At the r²SCAN level, rhombohedral Ga1 P1 Si1 in R3m shows a unit cell volume (hexagonal axes) of 363.2 Å³ and a number of formula units Z of 6.

According to vdW-DF3-opt2, cubic Cu3 N1 in Pm-3m has a unit cell volume (Z = 1) of 55.00 Å³ and a volume per atom of 13.75 Å³.

According to LDA, MgCdSe2 in Pmn21 has a unit cell volume of 194.2 Å³ and a number of atoms in the cell of 8.

At the BEEF-vdW level, trigonal F6 Sr1 Zn2 in P-31m shows a unit cell volume of 136.1 Å³ and a number of formula units Z of 1.

According to GGA-PBEsol, PbSiS4 in I-4 has a unit cell volume of 305.0 Å³, a number of formula units Z of 2 and a volume per atom of 25.42 Å³.

According to r²SCAN, RhCo8 in I4/mmm has a unit cell volume (Z = 2) of 203.1 Å³.

According to MACE-MPA-0 (machine-learned potential), tetragonal Te4 Ti5 in I4/m has a unit cell volume (Z = 2) of 391.5 Å³.

According to r²SCAN, KSrP in P-62m has a unit cell volume of 282.2 Å³ and a number of atoms in the cell of 9.

According to r²SCAN, BaSc2F8 in C2/m has a unit cell volume (Z = 2) of 270.6 Å³ and a volume per atom of 12.30 Å³.

According to r²SCAN, trigonal Cu1 Ru2 Sn1 in P3 has a unit cell volume of 1196 Å³ and a number of formula units Z of 20.

According to vdW-DF2, cubic Lu1 N1 in Fm-3m has a unit cell volume (Z = 4) of 114.4 Å³.

At the PET-OMat-S (machine-learned potential) level, Mg10SeSTe8 in C222 shows a unit cell volume of 1295 Å³, a number of formula units Z of 2 and a volume per atom of 32.37 Å³.